DFT results

[r2SCAN meta-GGA] Mo2NbTi2 (11-26) [R-3m, rhombohedral]: E_surf = 2.58 J/m2
[r2SCAN meta-GGA] Y3MgO [Pm-3m], Y 3d core level, reference: yttrium, in space group 194: electron binding energy with the Fermi level taken as zero = 155.90 eV, chemical shift of the core level = 0.10 eV, core-level binding energy shift due to initial-state effects = 0.11 eV, screening contribution to the core-level shift = -0.01 eV
[r2SCAN meta-GGA] Sr2Ca6Ir [Fm-3m]: ε′(633 nm) = -5.6, imaginary dielectric function ε2(633 nm) = 6.0
[SevenNet-l3i5 (machine-learned potential)] CoIr2PdSi4 [Pm]: volume = 14.0 Å3/atom
[optB88-vdW] InBN2 [R3m, rhombohedral]: volume = 10.9 Å3/atom
[r2SCAN meta-GGA] Cr4GaMnS8 [F-43m, cubic]: number of electrons in occupied 3d states per Mn atom = 5.3, occupied Mn 3d band center relative to the Fermi level = -3.74 eV, number of electrons in occupied 4s states per Ga atom = 1.0, occupied Ga 4s band center relative to the Fermi level = -9.02 eV, number of electrons in occupied 4p states per Ga atom = 1.6, number of electrons in occupied 3d states per Cr atom = 4.7
[DD-RSH-CAM] chalcopyrite silver gallium disulfide [I-42d, tetragonal], Ag antisite on the Ga site (Ag_Ga) (remark: further charges may be stable): E_ZPL (hole capture, initial charge -2) = 1.44 eV, Franck–Condon shift for hole capture at charge -2 = 0.17 eV, average phonon energy for hole capture in charge state -2 = 32 meV, lower bound to the Huang-Rhys S factor for hole capture at a centre in charge state -2 = 5.4, classical nonradiative hole-trapping barrier (defect charge -2 before capture) = 2.33 eV, Eem (radiative h⁺ capture, initial charge -2) = 1.27 eV
[r2SCAN+rVV10] glassy Zn20.3Ge9.8W7.5O62.4 (remark: a learned potential made the glass): gravimetric density = 5.531 g/cc, Young's modulus = 60.1 GPa, average cation coordination = 4.46, average bond length = 1.897 Å, formation energy = -1.83 eV atom⁻¹
[r2SCAN+U] Cr2Ge2O7 [C2/m]: energy separation to the next valence band of the same spin = 0.04 eV
[N12] L10 CuAu [P4/mmm, tetragonal], -1.6% [001] uniaxial strain: lowest zone-center optical phonon frequency (negative if imaginary) = 163.5 cm^-1
[rVV10] BeMg3N2O [P4/mmm, tetragonal]: volume = 10.5 Å3/atom
[r2SCAN+rVV10] FrYbTe2 [R-3m]: average atomic basin volume of francium from Bader analysis = 44.1 Å3, average atomic basin volume of ytterbium from Bader analysis = 17.1 Å3, average atomic basin volume of tellurium from Bader analysis = 48.5 Å3
[r2SCAN meta-GGA] Mn2Pt3Co4 [C2/m, monoclinic]: volume = 13.4 Å3/atom
[r2SCAN with spin–orbit coupling] LiYC2N4 [Pbcn, orthorhombic], conduction electrons: thermoelectric power at 900 K and a carrier density of 1e+18 cm⁻³ = -799 μV/K, thermoelectric power at 900 K and a carrier density of 1e+19 cm⁻³ = -600 μV/K, thermoelectric power at 900 K and a carrier density of 1e+20 cm⁻³ = -403 μV/K, thermoelectric power at 900 K and a carrier density of 1e+21 cm⁻³ = -209 μV/K
[r2SCAN meta-GGA] Au2K2Rb2O [Immm, orthorhombic]: K–O nearest-neighbor distance = 2.54 Å, Rb–O nearest-neighbor distance = 2.80 Å, K–Au nearest-neighbor distance = 3.28 Å
[r2SCAN meta-GGA] Ga2Pt2Rh (0001) [P-3m1, trigonal], 10.4 Å thick film: calculated band gap = 0.00 eV